| compound | symmetry | method | remark | result |
|---|---|---|---|---|
| potassium lead thorium fluoride (K2Pb3ThF12) | P-6, hexagonal | r²SCAN | - | volume of the conventional unit cell 283.1 Å³; number of atoms in the cell 18 |
| PbZnSSe | P3m1 | LAK | - | conventional cell volume (Z = 1) 116.4 Å³ |
| Ag(O2)F | C2221 | r²SCAN | - | cell volume V 231.0 Å³; number of formula units Z 4; volume per atom 14.44 Å³ |
| CdZnO<sub>2</sub> | P3m1 | GGA-PBEsol | - | unit cell volume 55.76 Å³; number of formula units Z 1 |
| Cd<sub>8</sub>SSe<sub>7</sub> | P3m1 | Stillinger-Weber (force field) | - | conventional cell volume 437.0 Å³; number of formula units Z 1 |
| CoP<sub>2</sub>O<sub>6</sub> | C2/c | r2SCAN+U+rVV10 | - | cell volume V (Z = 8) 841.7 Å³ |
| MgLaPd | P-62m | PET-MAD-S 1.6 (machine-learned potential) | - | volume of the unit cell 215.6 Å³; number of atoms in the cell 9; volume per atom 23.96 Å³ |
| TaMn2 | P63/mmc | r2SCANh | - | unit cell volume (Z = 4) 184.2 Å³ |
| Mg<sub>3</sub>ZnO<sub>4</sub> | Cmmm | r²SCAN | - | cell volume V 150.4 Å³; number of formula units Z 2 |
| C14 Laves phase TiFe<sub>2</sub> | - | GGA-PBEsol | doubtful | cell volume (12 atoms) 141.9 Å³ |
| Li<sub>3</sub>AgCl<sub>4</sub> | Pm-3m | optB88-vdW | - | cell volume 152.8 Å³; number of atoms in the cell 8; volume per atom 19.10 Å³ |
| GeSiO<sub>4</sub> | C2 | rigid-ion Morse (force field) | - | unit cell volume 391.4 Å³; number of atoms in the cell 24; volume per atom 16.31 Å³ |